Within r2SCAN, the Tm-Au compound TmAu2 (#139) is found to have a resistivity times mean free path along worst axis of 16.5 ×10⁻¹⁶ Ω m².